Mn5Pt4Au [P4/mmm] by HLE17 (remark: not the ground state) => magnetic moment 23.16 μB per formula unit
CoAg2SiTe4 [I-42m] by mBEEF (remark: another spin order may be lower) => magnetic moment per formula unit 3.00 μB
ε-titanium(II) oxide by DFT (r2SCAN) => net magnetic moment 0.00 μB per formula unit
NiWO4 (nickel tungsten oxide) [P-421m] by r2SCAN+U => total magnetic moment per formula unit 0.00 μB